Calculated properties

* CuPt-ordered InGaAs2 (R3m): HSE06 + spin-orbit coupling intrinsic electrical conductivity divided by the relaxation time at 300 K 0.00040 ×10¹⁸ per Ω m s, intrinsic electrical conductivity divided by the relaxation time at 600 K 0.052 ×10¹⁸ per Ω m s, intrinsic electrical conductivity divided by the relaxation time at 900 K 0.33 ×10¹⁸ per Ω m s
* Bi3AsS3 (P2_1/m): HSE06 + spin-orbit coupling lowest principal conductivity over scattering time at 300 K without doping 0.097 ×10¹⁸ per Ω m s, lowest principal conductivity over scattering time at 600 K without doping 0.52 ×10¹⁸ per Ω m s, lowest principal conductivity over scattering time at 900 K without doping 1.2 ×10¹⁸ per Ω m s
* Ge2TeS2 (Cc): r2SCAN + spin-orbit coupling intrinsic electrical conductivity divided by the relaxation time at 900 K 0.0020 ×10¹⁸ per Ω m s
* Sn3As2Te2S4 (R-3m): HSE06 + spin-orbit coupling ratio of a-axis electrical conductivity to relaxation time at 300 K without doping 0.057 ×10¹⁸ per Ω m s, ratio of a-axis electrical conductivity to relaxation time at 600 K without doping 0.83 ×10¹⁸ per Ω m s, ratio of a-axis electrical conductivity to relaxation time at 900 K without doping 2.7 ×10¹⁸ per Ω m s
* BaPdTe (I4_1md): HSE06 + spin-orbit coupling ratio of a-axis electrical conductivity to relaxation time at 600 K without doping 0.00037 ×10¹⁸ per Ω m s, ratio of a-axis electrical conductivity to relaxation time at 900 K without doping 0.025 ×10¹⁸ per Ω m s, intrinsic electrical conductivity in the c direction divided by the relaxation time at 600 K 0.0011 ×10¹⁸ per Ω m s, intrinsic electrical conductivity in the c direction divided by the relaxation time at 900 K 0.052 ×10¹⁸ per Ω m s
* IrN2 (P21/c): HSE06 + spin-orbit coupling intrinsic electrical conductivity divided by the relaxation time at 600 K 0.00033 ×10¹⁸ per Ω m s, intrinsic electrical conductivity divided by the relaxation time at 900 K 0.023 ×10¹⁸ per Ω m s
* In2SnS (I-42d): r2SCAN + spin-orbit coupling (remark: The undoped crystal's own electrons and holes change the coefficient by 10 μV/K or more up to 10¹⁹ per cm³ at 300 K, up to 10²⁰ at 600 K and up to 10²⁰ at 900 K, and the second set's often at heavier doping and lower temperature too. Those values, of which some even have their sign reversed, hang on the gap, and on giving electrons and holes the same relaxation time. r2SCAN can close a real gap. HSE06 gives these bands a gap of 0.25 eV) ratio of a-axis electrical conductivity to relaxation time at 300 K without doping 0.49 ×10¹⁸ per Ω m s, ratio of a-axis electrical conductivity to relaxation time at 600 K without doping 1.5 ×10¹⁸ per Ω m s, ratio of a-axis electrical conductivity to relaxation time at 900 K without doping 2.9 ×10¹⁸ per Ω m s, intrinsic electrical conductivity in the c direction divided by the relaxation time at 300 K 0.98 ×10¹⁸ per Ω m s, intrinsic electrical conductivity in the c direction divided by the relaxation time at 600 K 2.3 ×10¹⁸ per Ω m s, intrinsic electrical conductivity in the c direction divided by the relaxation time at 900 K 4.1 ×10¹⁸ per Ω m s
* 4H-ZnSe: r2SCAN + spin-orbit coupling intrinsic electrical conductivity divided by the relaxation time at 900 K 7.2e-05 ×10¹⁸ per Ω m s
* Cu2HgSnTe3Se (Cm): r2SCAN + spin-orbit coupling (remark: The undoped crystal's own electrons and holes change the coefficient by 10 μV/K or more up to 10²⁰ per cm³ at 300 K, up to 10²⁰ at 600 K and up to 10²⁰ at 900 K, and the second set's often at heavier doping and lower temperature too. Those values, of which some even have their sign reversed, hang on the overlap, and on giving electrons and holes the same relaxation time. r2SCAN can close a real gap. HSE06 gives these bands a gap of 0.15 eV) intrinsic electrical conductivity divided by the relaxation time at 300 K 6.6 ×10¹⁸ per Ω m s, intrinsic electrical conductivity divided by the relaxation time at 600 K 8.5 ×10¹⁸ per Ω m s, intrinsic electrical conductivity divided by the relaxation time at 900 K 11 ×10¹⁸ per Ω m s
* Zn2Ge2AsP3 (C2): r2SCAN + spin-orbit coupling relaxation-time-normalized electrical conductivity of the undoped crystal along its most conductive axis at 900 K 0.0039 ×10¹⁸ per Ω m s, intrinsic conductivity per relaxation time σ/τ at 900 K along the second most conductive axis 0.0035 ×10¹⁸ per Ω m s, lowest principal conductivity over scattering time at 900 K without doping 0.0035 ×10¹⁸ per Ω m s
* SrCaZnAs2 (Cmc2_1): r2SCAN + spin-orbit coupling (remark: The undoped crystal's own electrons and holes change the coefficient by 10 μV/K or more up to 10¹⁸ per cm³ at 900 K, and the second set's often at heavier doping and lower temperature too. Those values hang on the gap, and on giving electrons and holes the same relaxation time. r2SCAN usually makes a gap too narrow. HSE06 gives these bands a gap of 1.24 eV) intrinsic electrical conductivity divided by the relaxation time at 600 K 0.00028 ×10¹⁸ per Ω m s, intrinsic electrical conductivity divided by the relaxation time at 900 K 0.013 ×10¹⁸ per Ω m s
* Cu2InBSe4 (I-4): r2SCAN + spin-orbit coupling (remark: The undoped crystal's own electrons and holes change the coefficient by 10 μV/K or more up to 10¹⁸ per cm³ at 900 K, and the second set's often at heavier doping and lower temperature too. Those values hang on the gap, and on giving electrons and holes the same relaxation time. r2SCAN usually makes a gap too narrow. HSE06 gives these bands a gap of 1.63 eV) intrinsic electrical conductivity divided by the relaxation time at 600 K 0.00097 ×10¹⁸ per Ω m s, intrinsic electrical conductivity divided by the relaxation time at 900 K 0.036 ×10¹⁸ per Ω m s
* CuScZrS4 (Imma): r2SCAN + spin-orbit coupling (remark: The undoped crystal's own electrons and holes change the coefficient by 10 μV/K or more up to 10¹⁹ per cm³ at 300 K, up to 10²⁰ at 600 K and up to 10²⁰ at 900 K, and the second set's often at heavier doping and lower temperature too. Those values, of which some even have their sign reversed, hang on the gap, and on giving electrons and holes the same relaxation time. r2SCAN usually makes a gap too narrow. HSE06 gives these bands a gap of 0.74 eV) intrinsic electrical conductivity divided by the relaxation time at 300 K 0.21 ×10¹⁸ per Ω m s, intrinsic electrical conductivity divided by the relaxation time at 600 K 1.3 ×10¹⁸ per Ω m s, intrinsic electrical conductivity divided by the relaxation time at 900 K 3.0 ×10¹⁸ per Ω m s
* RhSiTe (P2_1/c): HSE06 + spin-orbit coupling intrinsic electrical conductivity divided by the relaxation time at 600 K 0.00094 ×10¹⁸ per Ω m s, intrinsic electrical conductivity divided by the relaxation time at 900 K 0.044 ×10¹⁸ per Ω m s
* Ba4RhSbO8 (Cmmm): r2SCAN + spin-orbit coupling (remark: The undoped crystal's own electrons and holes change the coefficient by 10 μV/K or more up to 10¹⁹ per cm³ at 600 K and up to 10²⁰ at 900 K, and the second set's often at heavier doping and lower temperature too. Those values, of which some even have their sign reversed, hang on the gap, and on giving electrons and holes the same relaxation time. r2SCAN usually makes a gap too narrow. HSE06 gives these bands a gap of 1.84 eV) ratio of a-axis electrical conductivity to relaxation time at 300 K without doping 0.00045 ×10¹⁸ per Ω m s, ratio of a-axis electrical conductivity to relaxation time at 600 K without doping 0.15 ×10¹⁸ per Ω m s, ratio of a-axis electrical conductivity to relaxation time at 900 K without doping 1.3 ×10¹⁸ per Ω m s, intrinsic σ/τ along b at 300 K 5.7e-05 ×10¹⁸ per Ω m s, intrinsic σ/τ along b at 600 K 0.012 ×10¹⁸ per Ω m s, intrinsic σ/τ along b at 900 K 0.067 ×10¹⁸ per Ω m s
* Ag4CdGe2S7 (Cc): r2SCAN + spin-orbit coupling (remark: The undoped crystal's own electrons and holes change the coefficient by 10 μV/K or more up to 10¹⁸ per cm³ at 900 K, and the second set's often at heavier doping and lower temperature too. Those values hang on the gap, and on giving electrons and holes the same relaxation time. r2SCAN usually makes a gap too narrow. HSE06 gives these bands a gap of 1.85 eV) intrinsic electrical conductivity divided by the relaxation time at 900 K 0.0084 ×10¹⁸ per Ω m s
* Ga3PTe3 (Cm): r2SCAN + spin-orbit coupling (remark: The undoped crystal's own electrons and holes change the coefficient by 10 μV/K or more up to 10¹⁹ per cm³ at 300 K, up to 10²⁰ at 600 K and up to 10²⁰ at 900 K, and the second set's often at heavier doping and lower temperature too. Those values, of which some even have their sign reversed, hang on the gap, and on giving electrons and holes the same relaxation time. r2SCAN usually makes a gap too narrow. HSE06 gives these bands a gap of 0.38 eV) intrinsic electrical conductivity divided by the relaxation time at 300 K 0.48 ×10¹⁸ per Ω m s, intrinsic electrical conductivity divided by the relaxation time at 600 K 2.4 ×10¹⁸ per Ω m s, intrinsic electrical conductivity divided by the relaxation time at 900 K 5.9 ×10¹⁸ per Ω m s
* Ag2HgSnSe3S (Cm): r2SCAN + spin-orbit coupling (remark: The undoped crystal's own electrons and holes change the coefficient by 10 μV/K or more up to 10¹⁸ per cm³ at 300 K, up to 10¹⁹ at 600 K and up to 10²⁰ at 900 K, and the second set's often at heavier doping and lower temperature too. Those values, of which some even have their sign reversed, hang on the gap, and on giving electrons and holes the same relaxation time. r2SCAN usually makes a gap too narrow. HSE06 gives these bands a gap of 0.57 eV) intrinsic electrical conductivity divided by the relaxation time at 300 K 0.11 ×10¹⁸ per Ω m s, intrinsic electrical conductivity divided by the relaxation time at 600 K 0.89 ×10¹⁸ per Ω m s, intrinsic electrical conductivity divided by the relaxation time at 900 K 2.2 ×10¹⁸ per Ω m s
* HgCdSe2 (Pmn2_1): r2SCAN + spin-orbit coupling (remark: The undoped crystal's own electrons and holes change the coefficient by 10 μV/K or more up to 10¹⁸ per cm³ at 300 K, up to 10¹⁹ at 600 K and up to 10²⁰ at 900 K, and the second set's often at heavier doping and lower temperature too. Those values, of which some even have their sign reversed, hang on the gap, and on giving electrons and holes the same relaxation time. r2SCAN usually makes a gap too narrow. HSE06 gives these bands a gap of 0.56 eV) ratio of a-axis electrical conductivity to relaxation time at 300 K without doping 0.12 ×10¹⁸ per Ω m s, ratio of a-axis electrical conductivity to relaxation time at 600 K without doping 0.72 ×10¹⁸ per Ω m s, ratio of a-axis electrical conductivity to relaxation time at 900 K without doping 1.7 ×10¹⁸ per Ω m s, intrinsic σ/τ along b at 300 K 0.10 ×10¹⁸ per Ω m s, intrinsic σ/τ along b at 600 K 0.64 ×10¹⁸ per Ω m s, intrinsic σ/τ along b at 900 K 1.5 ×10¹⁸ per Ω m s
* AgHg2AlTe4 (I-42m): r2SCAN + spin-orbit coupling (remark: The undoped crystal's own electrons and holes change the coefficient by 10 μV/K or more up to 10¹⁸ per cm³ at 600 K and up to 10¹⁹ at 900 K, and the second set's often at heavier doping and lower temperature too. Those values, of which some even have their sign reversed, hang on the gap, and on giving electrons and holes the same relaxation time. r2SCAN usually makes a gap too narrow. HSE06 gives these bands a gap of 0.74 eV) ratio of a-axis electrical conductivity to relaxation time at 300 K without doping 0.0014 ×10¹⁸ per Ω m s, ratio of a-axis electrical conductivity to relaxation time at 600 K without doping 0.11 ×10¹⁸ per Ω m s, ratio of a-axis electrical conductivity to relaxation time at 900 K without doping 0.54 ×10¹⁸ per Ω m s, intrinsic electrical conductivity in the c direction divided by the relaxation time at 300 K 0.0013 ×10¹⁸ per Ω m s, intrinsic electrical conductivity in the c direction divided by the relaxation time at 600 K 0.099 ×10¹⁸ per Ω m s, intrinsic electrical conductivity in the c direction divided by the relaxation time at 900 K 0.50 ×10¹⁸ per Ω m s
* BiGaRh2S6 (P21/m): r2SCAN + spin-orbit coupling (remark: The undoped crystal's own electrons and holes change the coefficient by 10 μV/K or more up to 10¹⁸ per cm³ at 600 K and up to 10¹⁹ at 900 K, and the second set's often at heavier doping and lower temperature too. Those values hang on the gap, and on giving electrons and holes the same relaxation time. r2SCAN usually makes a gap too narrow. HSE06 gives these bands a gap of 1.55 eV) relaxation-time-normalized electrical conductivity of the undoped crystal along its most conductive axis at 600 K 0.0042 ×10¹⁸ per Ω m s, relaxation-time-normalized electrical conductivity of the undoped crystal along its most conductive axis at 900 K 0.093 ×10¹⁸ per Ω m s, intrinsic conductivity per relaxation time σ/τ at 600 K along the second most conductive axis 0.0039 ×10¹⁸ per Ω m s, intrinsic conductivity per relaxation time σ/τ at 900 K along the second most conductive axis 0.074 ×10¹⁸ per Ω m s, lowest principal conductivity over scattering time at 600 K without doping 0.0013 ×10¹⁸ per Ω m s, lowest principal conductivity over scattering time at 900 K without doping 0.030 ×10¹⁸ per Ω m s
* In2Te3 (I41md): HSE06 + spin-orbit coupling ratio of a-axis electrical conductivity to relaxation time at 900 K without doping 0.00022 ×10¹⁸ per Ω m s, intrinsic electrical conductivity in the c direction divided by the relaxation time at 900 K 0.00014 ×10¹⁸ per Ω m s
* ZnInAsTe (R3m): HSE06 + spin-orbit coupling ratio of a-axis electrical conductivity to relaxation time at 600 K without doping 0.0013 ×10¹⁸ per Ω m s, ratio of a-axis electrical conductivity to relaxation time at 900 K without doping 0.032 ×10¹⁸ per Ω m s, intrinsic electrical conductivity in the c direction divided by the relaxation time at 600 K 0.00099 ×10¹⁸ per Ω m s, intrinsic electrical conductivity in the c direction divided by the relaxation time at 900 K 0.024 ×10¹⁸ per Ω m s
* CdS (P6_3mc): r2SCAN + spin-orbit coupling ratio of a-axis electrical conductivity to relaxation time at 900 K without doping 0.00035 ×10¹⁸ per Ω m s
* SnTe (Pnma): r2SCAN + spin-orbit coupling (remark: The undoped crystal's own electrons and holes change the coefficient by 10 μV/K or more up to 10¹⁸ per cm³ at 300 K, up to 10¹⁹ at 600 K and up to 10²⁰ at 900 K, and the second set's often at heavier doping and lower temperature too. Those values, of which some even have their sign reversed, hang on the gap, and on giving electrons and holes the same relaxation time. r2SCAN usually makes a gap too narrow. HSE06 gives these bands a gap of 0.37 eV) ratio of a-axis electrical conductivity to relaxation time at 600 K without doping 1.4 ×10¹⁸ per Ω m s, ratio of a-axis electrical conductivity to relaxation time at 900 K without doping 5.1 ×10¹⁸ per Ω m s, intrinsic σ/τ along b at 300 K 0.026 ×10¹⁸ per Ω m s, intrinsic σ/τ along b at 600 K 0.58 ×10¹⁸ per Ω m s, intrinsic σ/τ along b at 900 K 2.0 ×10¹⁸ per Ω m s
* In2GeSe (I-42d): r2SCAN + spin-orbit coupling (remark: The undoped crystal's own electrons and holes change the coefficient by 10 μV/K or more up to 10¹⁸ per cm³ at 300 K, up to 10¹⁹ at 600 K and up to 10²⁰ at 900 K, and the second set's often at heavier doping and lower temperature too. Those values, of which some even have their sign reversed, hang on the gap, and on giving electrons and holes the same relaxation time. r2SCAN usually makes a gap too narrow. HSE06 gives these bands a gap of 0.43 eV) intrinsic electrical conductivity divided by the relaxation time at 300 K 0.070 ×10¹⁸ per Ω m s, intrinsic electrical conductivity divided by the relaxation time at 600 K 0.64 ×10¹⁸ per Ω m s, intrinsic electrical conductivity divided by the relaxation time at 900 K 1.6 ×10¹⁸ per Ω m s
* CdZnSe2 (P3m1): HSE06 + spin-orbit coupling ratio of a-axis electrical conductivity to relaxation time at 900 K without doping 0.00016 ×10¹⁸ per Ω m s, intrinsic electrical conductivity in the c direction divided by the relaxation time at 900 K 0.00016 ×10¹⁸ per Ω m s
* Sr3LaP3 (P2_13): r2SCAN + spin-orbit coupling intrinsic electrical conductivity divided by the relaxation time at 900 K 0.00087 ×10¹⁸ per Ω m s
* Cu2ZrTe3 (C2/m): r2SCAN + spin-orbit coupling (remark: The undoped crystal's own electrons and holes change the coefficient by 10 μV/K or more up to 10¹⁹ per cm³ at 300 K, up to 10²⁰ at 600 K and up to 10²⁰ at 900 K, and the second set's often at heavier doping and lower temperature too. Those values, of which some even have their sign reversed, hang on the overlap, and on giving electrons and holes the same relaxation time. r2SCAN can close a real gap. HSE06 gives these bands a gap of 0.19 eV) intrinsic electrical conductivity divided by the relaxation time at 300 K 4.0 ×10¹⁸ per Ω m s, intrinsic electrical conductivity divided by the relaxation time at 600 K 6.8 ×10¹⁸ per Ω m s, intrinsic electrical conductivity divided by the relaxation time at 900 K 9.8 ×10¹⁸ per Ω m s
* cubic TlI: HSE06 + spin-orbit coupling intrinsic electrical conductivity divided by the relaxation time at 900 K 0.0036 ×10¹⁸ per Ω m s
* Rb3Sb2Br9 (P-3m1): r2SCAN + spin-orbit coupling ratio of a-axis electrical conductivity to relaxation time at 900 K without doping 6.9e-05 ×10¹⁸ per Ω m s, intrinsic electrical conductivity in the c direction divided by the relaxation time at 900 K 0.00011 ×10¹⁸ per Ω m s
* Rh2WO6 (P4_2/mnm): r2SCAN + spin-orbit coupling (remark: The undoped crystal's own electrons and holes change the coefficient by 10 μV/K or more up to 10²⁰ per cm³ at 300 K, up to 10²¹ at 600 K and up to 10²¹ at 900 K, and the second set's often at heavier doping and lower temperature too. Those values, of which some even have their sign reversed, hang on the gap, and on giving electrons and holes the same relaxation time. r2SCAN usually makes a gap too narrow. HSE06 gives these bands a gap of 1.21 eV) intrinsic electrical conductivity divided by the relaxation time at 300 K 1.4 ×10¹⁸ per Ω m s, intrinsic electrical conductivity divided by the relaxation time at 600 K 4.8 ×10¹⁸ per Ω m s, intrinsic electrical conductivity divided by the relaxation time at 900 K 9.4 ×10¹⁸ per Ω m s